DFT results

P2 Se6 Zn2 (P-31m) by rev-vdW-DF2 => energy cost of exfoliation per unit area (ΔE_exf) 17.7 meV/Å²
Be1 Cl4 I1 Na3 (P4/nmm) by DFT-PBE => shear modulus 9.7 GPa, E 25 GPa
Al1 Ga2 N4 Sc1 (R3m), neutral Ga vacancy (site 2 of 2), biaxial ε_∥ = +0.8% on (0001), 32 atoms/cell by SCAN => maximum site-projected spin moment 0.381 μB
Be1 Te1 (F-43m), -0.5% axial strain in the [111] direction by PBE+D3(BJ) => CBM effective mass 0.29 mₑ